Formula & Symmetry & Functional & Remark & Result \\
\hline
SrCa$_{2}$Bi$_{2}$ & P-3m1, #164 & DFT-r2SCAN & - & volume of the unit cell 191.2 Å³; number of formula units Z 1; volume per atom 38.23 Å³ \\
K$_{2}$MoF$_{5}$ & C2/c, #15 & r2SCAN+U & - & volume of the unit cell 562.2 Å³; number of atoms in the cell 32 \\
Bi$_{2}$MgO$_{4}$ & R-3m, #166 & r2SCAN+rVV10 & - & cell volume V (hexagonal axes) 309.1 Å³; number of atoms in the cell 21 \\
Mn$_{2}$CoPd & P4/mmm, #123 & DFT-PBEsol & - & conventional cell volume 51.31 Å³; number of atoms in the cell 4 \\
Li$_{2}$SrCdN$_{2}$ & R-3m, #166 & DFT-r2SCAN & - & unit-cell volume (hexagonal axes) 267.5 Å³; number of formula units Z 3; volume per atom 14.86 Å³ \\
YCu$_{3}$P & I4mm, #107 & HSEsol+SOC & - & unit cell volume 150.3 Å³; number of atoms in the cell 10 \\
TiAg2 & P4/nmm & DFT-r2SCAN & - & volume of the unit cell 103.2 Å³; number of atoms in the cell 6; volume per atom 17.20 Å³ \\
Sr$_{2}$MnSnO$_{6}$ & Fm-3m, #225 & r2SCANh & - & cell volume 478.8 Å³; number of formula units Z 4 \\
BaHgSe2 & Pmc21 & r2SCAN+rVV10 & - & volume of the conventional unit cell 496.2 Å³; number of formula units Z 4; volume per atom 31.01 Å³ \\
MoGeBi & Ama2, #40 & r2SCAN+rVV10 & - & unit cell volume (Z = 52) 3360 Å³; volume per atom 21.54 Å³ \\
rock-salt lead monotelluride & Fm-3m, #225 & PET-OMAD-S (machine-learned potential) & - & conventional cell volume 267.1 Å³; number of formula units Z 4; volume per atom 33.39 Å³ \\
Li$_{2}$CdSi & P2/m, #10 & DFT-r2SCAN & - & cell volume V 131.4 Å³; number of formula units Z 2 \\
Mo$_{3}$Ru$_{3}$Co & R3m, #160 & DFT-PBEsol & - & unit cell volume (hexagonal axes) 290.4 Å³; number of atoms in the cell 21 \\
Zr3PtAl3Si2 & P-62m & vdW-DF3-opt1 & - & unit-cell volume 153.2 Å³; number of formula units Z 1 \\
B3 aluminium antimonide & - & r2SCAN-L & - & conventional cell volume (Z = 4) 235.7 Å³ \\
ReFe$_{2}$Al & F-43m, #216 & SevenNet-0 (machine-learned potential) & - & unit cell volume (16 atoms) 206.8 Å³; volume per atom 12.92 Å³ \\
BiMoO$_{4}$ & Cmcm, #63 & r2SCAN+rVV10 & - & unit cell volume 320.9 Å³; number of formula units Z 4 \\
Zr$_{3}$Ir$_{2}$AuAl$_{3}$ & P-62m, #189 & DFT-r2SCAN & - & volume of the conventional unit cell (9 atoms) 159.6 Å³; volume per atom 17.73 Å³ \\
W$_{2}$Ru$_{5}$Al & Amm2, #38 & HSE12 & - & volume of the conventional unit cell 221.7 Å³; number of atoms in the cell 16 \\
B2 rhodium aluminide & - & DFT-PBE & - & volume of the conventional unit cell (Z = 1) 27.04 Å³ \\
Sr$_{2}$MgIr & R3m, #160 & r2SCAN+rVV10 & - & cell volume V (hexagonal axes) 410.4 Å³; number of atoms in the cell 12 \\
hcp elemental potassium & P6$_{3}$/mmc, #194 & DFT-PBEsol & - & unit cell volume (2 atoms) 142.1 Å³ \\
MnGa2Al6 & P-62m & mBEEF & - & unit cell volume (Z = 1) 138.6 Å³; volume per atom 15.39 Å³ \\
SiWO$_{5}$ & Pm, #6 & DFT-PBEsol & - & unit cell volume (Z = 1) 94.48 Å³ \\
Ba$_{4}$Sc$_{2}$Hf$_{2}$O$_{11}$ & P4/mmm, #123 & DFT-r2SCAN & - & volume of the unit cell (Z = 1) 287.3 Å³ \\
TiTaW$_{2}$ & P4mm, #99 & PET-OMat-S (machine-learned potential) & - & unit cell volume (4 atoms) 66.96 Å³ \\
EuRh2Ge2 & I4/mmm & DFT-PBEsol & - & unit-cell volume 177.9 Å³; number of atoms in the cell 10 \\
LaCu$_{2}$GaGe & P4/nmm, #129 & DFT-r2SCAN & - & unit cell volume 180.9 Å³; number of atoms in the cell 10 \\
BiGa$_{2}$FeO$_{6}$ & R3, #146 & DFT-r2SCAN & not the ground state & volume of the unit cell (hexagonal axes, Z = 3) 331.2 Å³; volume per atom 11.04 Å³ \\
PbZnS$_{2}$ & I-42d, #122 & PET-OMAD-S (machine-learned potential) & - & cell volume 365.8 Å³; number of atoms in the cell 16 \\
KLaFeBiO6 & F-43m & DFT-PBEsol & - & unit-cell volume (40 atoms) 528.4 Å³ \\
Rb$_{2}$Sn$_{3}$Te$_{5}$ & C2/m, #12 & DFT-PBEsol & - & volume of the conventional unit cell (20 atoms) 755.1 Å³ \\